Simulation summary

Sb3As5O12 (P1) | SevenNet-0+D3(BJ) (machine-learned potential) | cell volume (Z = 1) 324.3 Å³ | volume per atom 16.22 Å³
trigonal AgAsClIn (P3m1, #156) | BLYP | cell volume (4 atoms) 125.2 Å³
rhombohedral Ga₃Pd₄Si (R3, #146) | PBE | cell volume (hexagonal axes) 361.0 Å³ | number of formula units Z 3
monoclinic yttrium orthoarsenate (P2₁/c, #14) | r2SCAN | cell volume 131.9 Å³ | number of atoms in the cell 12
monoclinic CuIn₃₁S₃₂Te₁₆ (Cm, #8) | r²SCAN+rVV10 | cell volume (Z = 2) 4934 Å³
rhombohedral Ir₂Nb₃V₃ (R32, #155) | rMS-RPBEl | cell volume (hexagonal axes) 366.6 Å³ | number of atoms in the cell 24
cubic Ca₃Sr (Pm3̄m, #221) | PET-OMAD-S (machine-learned potential) | cell volume 172.6 Å³ | number of formula units Z 1
alpha-Si3N4 (P31c) | PBEsol | cell volume 295.0 Å³ | number of atoms in the cell 28
rhombohedral CdHg₄S₅ (R3m, #160) | PET-MAD-S 1.6 (machine-learned potential) | cell volume (hexagonal axes) 780.0 Å³ | number of formula units Z 3
cubic hafnium(IV) oxide | r2SCAN (remark: doubtful) | cell volume 127.5 Å³ | number of atoms in the cell 12
cubic Li₆W (Fm3̄m, #225) | optB88-vdW (remark: doubtful: a missing or small moment may come from starting with too little spin, or none) | cell volume (Z = 4) 523.6 Å³
Sc3TiBi2P2 (P3m1) | HSE06 | cell volume 169.9 Å³ | number of formula units Z 1